Simulation summary

- Ti3Mn2Ir (P4/mmm): r2SCAN states at the Fermi level 0.44 per eV per atom
- RuIrTe6 (P-1): r²SCAN+rVV10 states at the Fermi level per eV per atom of its element (Ru 4d) 0.59, states at the Fermi level per eV per atom of its element (Ir 5d) 0.27, states at the Fermi level per eV per atom of its element (Te 5s) 0.025, states at the Fermi level per eV per atom of its element (Te 5p) 0.40
- NiSnOS (P-1): r2SCAN (remark: Some of its fitted couplings may be false, so none of these values can be relied on) Curie Weiss temperature -599 K
- GaN–a-ZrO2 interface: r²SCAN with hybrid band edges (remark: a learned potential made the glass; this method failed a lab check: barrier for electrons) electron barrier 1.15 eV [measured: the interface of GaN with ZrO2: conduction band offset = 1.2 eV (ZrO2's edge is the higher, film, ZrO2 by atomic layer deposition, XPS)]
- C3H8N10O4 (P-1): r²SCAN+rVV10 bulk modulus 17 GPa
- TlAlPAs (P-4m2): PBEsol (remark: without LO-TO splitting) top optical phonon 394 cm⁻¹
- CuAl2-type AgIn2: r2SCAN resistivity rise at 300 K 0.34 % per K, resistivity at 77 K 3.0 μΩ cm, resistivity of 8nm wire along best of three axes at 300 K 25 μΩ cm, current weighted mean free path at 300 K 8.0 nm, Drude lifetime at 300 K 5.6 fs, electronic thermal conductivity by Wiedemann Franz at 300 K 56 W/(m K)
- SrMg5Ge3 (Cmcm): r2SCAN mean Bader charge (Sr) 1.43 e, mean Bader charge (Mg) 1.51 e, mean Bader charge (Ge) -3.00 e
- Fe4Pd5 (I4/mmm): r2SCAN net moment 1.6 μB per atom
- GaGeSe3 (P-31m): r²SCAN+rVV10 elastic constant (C11) 121 GPa, elastic constant (C12) 42.5 GPa, elastic constant (C13) 8.8 GPa, elastic constant (C33) 33.1 GPa, elastic constant (C44) 5.4 GPa, elastic constant (C15) 1.6 GPa
- NbSn2S6 (P-31m), 2D sheet, number of layers: 1: rVV10 energy of formation -0.6 eV per atom
- Li2EuSiO4 (I-42m): r²SCAN shifted to the HSE06 gap onset of direct absorption at 1 per μm 3.57 eV, calculated onset above band gap 0.48 eV, onset of direct absorption at 10 per μm 3.82 eV, direct absorption at 589 nm 0.00 per μm, efficiency of an ideal solar cell 0.5 μm thick by direct absorption 1.2 %
- cubic BaCl2 (Fm-3m): r²SCAN+rVV10 net moment 0.0 μB per atom
- VO2 (I4/m): r²SCAN+U largest atomic moment 0.88 μB, magnetisation 0.32 T, size of the spin polarisation at Fermi level 100 %, lead of parallel spins over the best other order 10 meV per magnetic atom
- RbBa4Sb3O (I4/mcm), conduction electrons: HSE06 + spin-orbit coupling Seebeck coefficient at 300 K (doping 1e+18 per cm³) -705 μV/K, Seebeck coefficient at 300 K (doping 1e+19 per cm³) -507 μV/K, Seebeck coefficient at 300 K (doping 1e+20 per cm³) -308 μV/K, Seebeck coefficient at 300 K (doping 1e+21 per cm³) -103 μV/K
- MgZnO2 (Pmc2_1), F replacing O, at (0, 0.16, 0.62), Wyckoff 2a: r²SCAN with HSE06 band edges (remark: further charges may be stable) transition level above valence band (+1/0) 3.77 eV, transition level below conduction band (+1/0) 0.08 eV